First-principles data

AlB3N3As (P3m1) by PBE+D3(BJ) => unit cell volume 87.80 Å³, number of atoms in the cell 8, volume per atom 10.98 Å³
ScInS3 (Cm) by PET-OMat-S (machine-learned potential) => unit cell volume 452.5 Å³, number of atoms in the cell 20
In2AlAs2Bi (Imm2) by DFT-r2SCAN => unit cell volume (Z = 2) 354.5 Å³
Ge2SiO6 (C2) by DFT-r2SCAN => unit cell volume (18 atoms) 238.1 Å³
BN (F-43m) by r2SCAN+D4 => unit cell volume (8 atoms) 46.80 Å³
LiBiHf2O6 (P4/mmm) by PET-OMAD-S (machine-learned potential) => unit cell volume 133.5 Å³, number of formula units Z 1, volume per atom 13.35 Å³
MgV3O4 (I4/mmm) by r2SCAN+U => unit cell volume 159.0 Å³, number of formula units Z 2
Tl2AgICl4 (P2/m) by r2SCAN+rVV10 => unit cell volume (8 atoms) 222.8 Å³, volume per atom 27.85 Å³
MgHg4STe4 (Imm2) by PBEsol+D3 => unit cell volume 622.8 Å³, number of formula units Z 2, volume per atom 31.14 Å³
InZr3Bi5 (P6/mmm) by PET-OMat-S (machine-learned potential) => unit cell volume (9 atoms) 287.7 Å³
RhCu2Al4 (Cmmm) by PET-OMAD-S (machine-learned potential) => unit cell volume (14 atoms) 198.1 Å³
PbHfO3 (Amm2) by DFT-HSE06 => unit cell volume 143.7 Å³, number of atoms in the cell 10
Tl2AgU2S6 (C2/m) by r2SCAN+rVV10 => unit cell volume (Z = 2) 601.9 Å³
VO2 (Fmm2) by r2SCAN+D3(BJ) => unit cell volume 124.4 Å³, number of formula units Z 4
Ga2S2Te (I4_1md) by PET-OMat-S+D3(BJ) (machine-learned potential) => unit cell volume (20 atoms) 500.0 Å³
GeCO4 (F-43m) by SevenNet-l3i5+D3(BJ) (machine-learned potential) => unit cell volume 363.9 Å³, number of formula units Z 4, volume per atom 15.16 Å³
Sc2RuGeSi (C2/m) by r2SCAN+rVV10 => unit cell volume 346.6 Å³, number of formula units Z 4
LiMn2CuAs2 (Ibam) by DFT-r2SCAN => unit cell volume 410.6 Å³, number of atoms in the cell 24
RbAu3Se2 (P-3m1) by DFT-PBE => unit cell volume 193.0 Å³, number of atoms in the cell 6
ZnSnAs2 (Fdd2) by DFT-r2SCAN => unit cell volume (32 atoms) 809.2 Å³
TaTc3C (Pm-3m) by DFT-r2SCAN => unit cell volume 67.25 Å³, number of atoms in the cell 5, volume per atom 13.45 Å³
GaBNAs (P-6m2) by PBE+D3(BJ) => unit cell volume 68.55 Å³, number of atoms in the cell 4
Ti2FePd9 (P4/mmm) by DFT-HSE06 => unit cell volume 175.6 Å³, number of formula units Z 1
NdTa3O9 (P2_1/m) by r2SCAN+rVV10 => unit cell volume (Z = 2) 310.7 Å³, volume per atom 11.95 Å³
neodymium orthoferrite (NdFeO3) by vdW-DF2 => unit cell volume (20 atoms) 256.2 Å³
body-centered cubic Li by CHGNet 0.3.0 (machine-learned potential) => unit cell volume (2 atoms) 39.56 Å³
TiFeNi2 (P4/mmm) by DFT-r2SCAN => unit cell volume (Z = 1) 47.04 Å³
YSc5Al4 (P4/mmm) by PET-OMat-S (machine-learned potential) => unit cell volume (10 atoms) 212.2 Å³
ZrHf2S2Se4 (P3m1) by SCAN+rVV10 => unit cell volume 218.9 Å³, number of atoms in the cell 9, volume per atom 24.32 Å³
Zr3B4S (P-6m2) by DFT-r2SCAN => unit cell volume 96.24 Å³, number of formula units Z 1, volume per atom 12.03 Å³
orthorhombic La2CuO4 by DFT-r2SCAN => unit cell volume (28 atoms) 381.6 Å³, volume per atom 13.63 Å³
Cs2Pb2Se3 (P213) by r2SCAN+rVV10 => unit cell volume (28 atoms) 1020 Å³